First-principles data

Calculations on In3Zr4Sc2 (C2/m) with r2SCAN yield a total magnetic moment per atom of 0.00 μB per atom.